{"formula": "orthorhombic GaBiO3", "sg": "Pcca, orthorhombic", "case": "(100) slab, outermost layer a half layer of O, subsurface O and BiGa", "xc": "r²SCAN", "surface energy σ [J/m^2]": 0.71}
{"formula": "monoclinic LiGe2MoO6", "sg": "C2/c, monoclinic", "xc": "r²SCAN+U shifted to the HSE06 gap", "n∞": 1.93, "high-frequency relative permittivity": 3.72, "refractive index at 589 nm": 1.97, "optical anisotropy Δn in the long-wavelength limit": 0.030, "Δn(589 nm)": 0.036, "Abbe coefficient": 27}
{"formula": "AgScSe2", "sg": "P212121", "xc": "r²SCAN", "Fröhlich polaron binding energy Ep (hole) [meV]": 30, "electron Fröhlich polaron binding energy [meV]": 47}
{"formula": "orthorhombic Sn2Pt2TaY", "sg": "Pmn21, orthorhombic", "xc": "r²SCAN shifted to the HSE06 gap", "n∞": 4.01, "high-frequency relative permittivity": 16.1, "refractive index at 589 nm": 5.68, "optical anisotropy Δn in the long-wavelength limit": 0.011, "Δn(589 nm)": 0.390, "direct absorption onset at α = 1 μm⁻¹ [eV]": 1.65}
{"formula": "HBr phase III", "sg": "Cmc21, orthorhombic", "xc": "r²SCAN+rVV10", "principal EFG component Vzz at the H site [×10²¹ V/m²]": 1.63, "EFG asymmetry (H)": 0.03, "H quadrupolar coupling magnitude [MHz]": 0.113, "highest pure quadrupole resonance frequency of hydrogen [MHz]": 0.085, "principal EFG component Vzz at the Br site [×10²¹ V/m²]": 59.2, "EFG asymmetry (Br)": 0.21}
{"formula": "A15 Ta3Ge", "case": "(100) slab", "xc": "r²SCAN", "surface energy σ [J/m^2]": 2.39}
{"formula": "cubic AlRuNiMn", "sg": "F-43m, cubic", "xc": "r²SCAN", "heat of formation [eV/atom]": -0.48}
{"formula": "rhombohedral BiSb3Te6", "sg": "R-3m, rhombohedral", "xc": "r²SCAN + spin-orbit coupling", "remark": "The undoped crystal's own electrons and holes change the coefficient by 10 μV/K or more up to 10¹⁸ per cm³ at 300 K, up to 10¹⁹ at 600 K and up to 10²⁰ at 900 K, and the second set's often at heavier doping and lower temperature too. Those values hang on the gap, and on giving electrons and holes the same relaxation time. r2SCAN usually makes a gap too narrow. HSE06 gives these bands a gap of 0.14 eV", "intrinsic thermopower at 300 K [μV/K]": 88, "intrinsic thermopower at 600 K [μV/K]": 59, "intrinsic thermopower at 900 K [μV/K]": 42}
{"formula": "baddeleyite (ZrO2)", "case": "Sc substituting for Zr", "xc": "HSE06", "transition level ε(-/0) measured from the VBM [eV]": 0.58, "transition level ε(-/0) measured down from the CBM [eV]": 4.62}
{"formula": "MnSnTeO6", "sg": "P321", "case": "at 600 K", "xc": "r²SCAN+U", "phonon frequency below which 50% of the heat is carried [1/cm]": 57, "phonon frequency below which 90% of the heat is carried [1/cm]": 120}
{"formula": "trigonal CoBr2", "sg": "P-3m1, trigonal", "case": "sheet, 2-layer stack", "xc": "r²SCAN+rVV10", "energy of cleavage [J/m^2]": 0.24}
{"formula": "AlNb4C3 MAX phase", "xc": "PBEsol", "bulk modulus [GPa]": 230}
{"formula": "Hf2NbN", "sg": "Cmmm", "xc": "HSE06", "minimum optical phonon frequency ω_min at the Γ point (imaginary modes negative) [1/cm]": 116.5}
{"formula": "hexagonal CaO", "sg": "P63/mmc, hexagonal", "xc": "r²SCAN", "calculated band gap Eg [eV]": 3.68, "measured": "CaO (rock-salt, Fm-3m): band gap 7.09 eV"}
{"formula": "MoRu3", "sg": "P63/mmc", "xc": "r²SCAN", "avg. Bader vol. (Mo) [Å³]": 12.6, "avg. Bader vol. (Ru) [Å³]": 14.4}
{"formula": "monoclinic LuI3O9", "sg": "P21/c, monoclinic", "xc": "r²SCAN shifted to the HSE06 gap", "nb(589 nm)": 2.00, "n(589 nm) at 14° from c": 2.03, "index of refraction at 589 nm along a principal axis tilted 39° from a": 2.10}